Computed values

Sr on Ag's site in chalcopyrite AgAlS2 (I-42d) (in the growth that favours it most) was studied in r2SCAN with HSE06 band edges (remark: further charges may be stable), where its ΔEf(q = +1) with the Fermi energy at the VBM equals -0.05 eV and its ΔEf(q = 0) with the Fermi energy at the VBM equals 3.04 eV.
Within r2SCAN + SOC, FeRh2Pt8 (C2/m) is found to have a magnetocrystalline anisotropy energy per unit volume of 1.56 MJ/m³, a magnetic anisotropy energy (MAE) of 1.6 meV per magnetic atom, an anisotropy field Ba of 7.4 T, a hardness parameter κ of 2.65, a theoretical maximum energy product of 56 kJ/m³ and a magnetization due to electron spin of 0.53 T.
Within r2SCAN meta-GGA, non-crystalline WNiN (atomic ratio W:Ni:N = 49:30:21) (remark: a learned potential made the glass) is found to have a 300 K resistivity by the Kubo-Greenwood (KG) method of 183 μΩ cm.
Within r2SCAN meta-GGA, MoCr3Al2C2 (P3m1) is found to have a volume of 11.5 Å³ per atom.
Within r2SCAN+rVV10, Au1 Te4 Y5 (I4/m, No. 87) is found to have a mass density of 6.67 g/cc, an energy above the lowest-energy combination of other phases of 21 meV per atom, an E_coh of 4.99 eV atom⁻¹ and a density of states at the Fermi level of 0.29 per eV per atom.
Within r2SCAN shifted to the HSE06 gap, Ag1 Au1 S2 (P21/c, No. 14) is found to have a refractive index nb at 589 nm of 3.49, a refractive index at 589 nm at 50° to the c axis of 3.65 and a n (λ = 589 nm, E at 31° to a) of 5.72.
Co3 F8 Tl2 (C2/m, No. 12) was studied in r2SCAN+U+rVV10, where its hole mass mh along the layers equals 5.2 mₑ, its m*_DOS,h equals 2.6 mₑ, its 300 K effective density of valence-band states NV equals 1.1e+20 per cm³, its splitting between the top valence band and the next same-spin band equals 0.16 eV and its magnitude of the VBM offset between spin channels equals 0.65 eV.
Within r2SCAN meta-GGA, B4 Cr2 Mn1 Mo3 (Pm, No. 6) is found to have a volume of 10.2 Å³ per atom.
Within r2SCAN meta-GGA, the (001) surface of Fe7Co (C2/m) (ending in Fe over Fe, Fe, Fe, Fe and Co) is found to have a work function of 3.85 eV.
Within r2SCAN meta-GGA, Ag2Cu2TiS4 (I-42m) is found to have a powder SHG coefficient of 35.4 pm/V, a d_max for E(2ω) ∥ E(ω) of 48.4 pm/V and a Miller's delta of 0.139 pm/V.
Within r2SCAN+rVV10, tetragonal GeO2 (100) covered by NiB (010) (remark: this method failed a lab check: work of separation) is found to have a work of separation W_sep of 0.686 J/m².
Within r2SCAN meta-GGA, Co1 In2 Pd1 (P4/mmm, No. 123) is found to have an E_form of -0.20 eV atom⁻¹.